Calculated properties

Within PET-OMat-S (machine-learned potential), monoclinic FeAsTe [P2_1/c] is found to have a unit-cell volume of 217.7 Å³ and a number of formula units Z of 4. Within r2SCAN meta-GGA, tetragonal V2B [I4/mcm] is found to have a unit-cell volume (12 atoms) of 124.8 Å³. cubic iron mononitride (FeN) [F-43m] was studied in r2SCAN meta-GGA, where its unit-cell volume (8 atoms) equals 87.60 Å³. YTlGeBr6 [P312] was studied in SOGGA11-X, where its unit-cell volume (Z = 1) equals 329.6 Å³. Within GGA-PBEsol, rhombohedral SrTiNi2As2 [R3m] is found to have a unit-cell volume (hexagonal axes, 18 atoms) of 324.7 Å³ and a volume per atom of 18.04 Å³. cubic Si3Bi4 [P-43m] was studied in SCAN, where its unit-cell volume (Z = 1) equals 214.9 Å³ and its volume per atom equals 30.70 Å³. Within r2SCAN meta-GGA, cubic ZnReCl6 [Fm-3m] is found to have a unit-cell volume of 888.0 Å³ and a number of atoms in the cell of 32. Within PBE+D4, tetragonal lithium thiophosphate (Li3PS4) [I-42m] is found to have a unit-cell volume of 303.7 Å³ and a number of atoms in the cell of 16.